First-principles data

When YPo (Fm-3m) is calculated with PBEsol, the volume of the conventional unit cell (Z = 4) is 244.1 Å³.
When ZnRhSi$_2$ (Pmmn, no. 59) is calculated with HSEsol, the unit-cell volume (Z = 2) is 113.4 Å³.
We ran r²SCAN on hexagonal ditantalum nitride (P$\bar{3}$1m, no. 162) and found that its volume of the unit cell is 119.5 Å³ and its number of formula units Z is 3.
We ran HSE06 on NbRu7 (P-6m2) and found that its unit cell volume is 109.9 Å³ and its number of formula units Z is 1.